DFT results

At the DFT (r2SCAN) level, Ba2PdCu3Sn4 (P-4m2) shows an average QTAIM charge of Ba of 1.25 e, an average QTAIM charge of Pd of -0.77 e, an average QTAIM charge of Cu of -0.36 e and an average QTAIM charge of Sn of -0.16 e.
At the DFT (r2SCAN) level, Y12Co6Pb (Im-3) shows an average QTAIM charge of Y of 1.25 e, an average QTAIM charge of Co of -1.87 e and an average QTAIM charge of Pb of -2.33 e.
At the DFT (r2SCAN) level, YPt2GaAl (I-4m2) shows an average QTAIM charge of Y of 1.87 e, an average QTAIM charge of Pt of -2.16 e, an average QTAIM charge of Ga of 0.47 e and an average QTAIM charge of Al of 1.97 e.
According to DFT (r2SCAN), TiPd4Zn5 (P4/mmm) has an average QTAIM charge of Ti of 1.10 e, an average QTAIM charge of Pd of -0.51 e and an average QTAIM charge of Zn of 0.19 e.
At the DFT (r2SCAN) level, Zr5Si3Sb (P63/mcm) shows an average QTAIM charge of Zr of 1.22 e, an average QTAIM charge of Si of -1.69 e and an average QTAIM charge of Sb of -0.99 e.
At the DFT (r2SCAN) level, VPd2Pt5 (Pbam) shows an average QTAIM charge of V of 1.43 e, an average QTAIM charge of Pd of 0.00 e and an average QTAIM charge of Pt of -0.29 e.
At the r²SCAN+U level, Ac2ScMoO6 (P21/c) shows an average QTAIM charge of Sc of 2.06 e, an average QTAIM charge of Ac of 2.26 e, an average QTAIM charge of Mo of 1.91 e and an average QTAIM charge of O of -1.42 e.
According to DFT (r2SCAN), SrSiN2 (I-42d) has an average QTAIM charge of Sr of 1.49 e, an average QTAIM charge of Si of 3.14 e and an average QTAIM charge of N of -2.32 e.
According to r²SCAN+rVV10, C10H13NOS (P-1) has an average QTAIM charge of C of 0.15 e, an average QTAIM charge of H of 0.07 e, an average QTAIM charge of O of -1.16 e, an average QTAIM charge of N of -1.33 e and an average QTAIM charge of S of -0.02 e.
At the DFT (r2SCAN) level, TiNiIn5 (P4/mmm) shows an average QTAIM charge of Ti of 1.07 e, an average QTAIM charge of Ni of -0.49 e and an average QTAIM charge of In of -0.12 e.
At the DFT (r2SCAN) level, anglesite (PbSO4) (Pnma) shows an average QTAIM charge of Pb of 1.62 e, an average QTAIM charge of S of 4.06 e and an average QTAIM charge of O of -1.42 e.
At the DFT (r2SCAN) level, La6Ir3Ag (P21/m) shows an average QTAIM charge of La of 1.26 e, an average QTAIM charge of Ir of -2.08 e and an average QTAIM charge of Ag of -1.34 e.
At the r²SCAN+rVV10 level, C3H9B3Cl9N3Si3 (R3c) shows an average QTAIM charge of Si of 2.96 e, an average QTAIM charge of B of 2.22 e, an average QTAIM charge of C of -1.48 e, an average QTAIM charge of N of -1.91 e, an average QTAIM charge of H of 0.18 e and an average QTAIM charge of Cl of -0.77 e.
According to DFT (r2SCAN), FeCoGe4 (Cmmm) has an average QTAIM charge of Fe of -0.20 e, an average QTAIM charge of Co of -0.35 e and an average QTAIM charge of Ge of 0.14 e.
According to DFT (r2SCAN), Nb2PtAu (Cmmm) has an average QTAIM charge of Nb of 1.05 e, an average QTAIM charge of Pt of -1.13 e and an average QTAIM charge of Au of -0.97 e.
At the DFT (r2SCAN) level, Ta2Mo (Cmcm) shows an average QTAIM charge of Ta of 0.32 e and an average QTAIM charge of Mo of -0.63 e.
According to DFT (r2SCAN), NbZnGa (Amm2) has an average QTAIM charge of Nb of 0.66 e, an average QTAIM charge of Zn of -0.29 e and an average QTAIM charge of Ga of -0.37 e.
According to DFT (r2SCAN), Ba3Mg4Zn4 (Immm) has an average QTAIM charge of Ba of 1.05 e, an average QTAIM charge of Mg of 1.06 e and an average QTAIM charge of Zn of -1.85 e.
At the DFT (r2SCAN) level, Au5CdAl2 (Immm) shows an average QTAIM charge of Au of -0.91 e, an average QTAIM charge of Cd of 0.58 e and an average QTAIM charge of Al of 1.99 e.
At the r²SCAN+U level, Cu2Fe3Ti(PO4)6 (P1) shows an average QTAIM charge of Cu of 1.38 e, an average QTAIM charge of Fe of 2.07 e, an average QTAIM charge of Ti of 2.49 e, an average QTAIM charge of P of 3.90 e and an average QTAIM charge of O of -1.45 e.
At the DFT (r2SCAN) level, Ca2PdP (P21/m) shows an average QTAIM charge of Ca of 1.37 e, an average QTAIM charge of Pd of -1.23 e and an average QTAIM charge of P of -1.51 e.
At the DFT (r2SCAN) level, CaYIn2 (P4/mmm) shows an average QTAIM charge of Ca of 1.29 e, an average QTAIM charge of Y of 1.46 e and an average QTAIM charge of In of -1.38 e.
According to DFT (r2SCAN), Sc2CrAlC (P4/mmm) has an average QTAIM charge of Sc of 1.54 e, an average QTAIM charge of Cr of 0.41 e, an average QTAIM charge of Al of -1.37 e and an average QTAIM charge of C of -2.12 e.
At the DFT (r2SCAN) level, ScPd6Zn (P4/mmm) shows an average QTAIM charge of Sc of 1.66 e, an average QTAIM charge of Pd of -0.37 e and an average QTAIM charge of Zn of 0.56 e.
At the DFT (r2SCAN) level, Sc3Se (Pnma) shows an average QTAIM charge of Sc of 0.70 e and an average QTAIM charge of Se of -1.82 e.
According to DFT (r2SCAN), Zn7Ga2 (P-31m) has an average QTAIM charge of Zn of 0.02 e and an average QTAIM charge of Ga of -0.08 e.
According to DFT (r2SCAN), Li4P2O7 (P-1) has an average QTAIM charge of Li of 0.90 e, an average QTAIM charge of P of 3.87 e and an average QTAIM charge of O of -1.62 e.
According to DFT (r2SCAN), Y8As3PSe4 (R-3m) has an average QTAIM charge of Y of 1.77 e, an average QTAIM charge of As of -1.98 e, an average QTAIM charge of P of -2.09 e and an average QTAIM charge of Se of -1.54 e.
According to DFT (r2SCAN), NaPr2RuO6 (P21/c) has an average QTAIM charge of Na of 0.86 e, an average QTAIM charge of Pr of 2.23 e, an average QTAIM charge of Ru of 2.09 e and an average QTAIM charge of O of -1.24 e.
At the DFT (r2SCAN) level, YZrFe8B2 (P6/mmm) shows an average QTAIM charge of Y of 1.66 e, an average QTAIM charge of Zr of 1.59 e, an average QTAIM charge of Fe of -0.20 e and an average QTAIM charge of B of -0.84 e.
According to DFT (r2SCAN), Ir3Zn (C2/m) has an average QTAIM charge of Ir of -0.21 e and an average QTAIM charge of Zn of 0.64 e.
According to DFT (r2SCAN), CuCoPtS4 (Imma) has an average QTAIM charge of Cu of 0.58 e, an average QTAIM charge of Co of 0.83 e, an average QTAIM charge of Pt of 0.54 e and an average QTAIM charge of S of -0.49 e.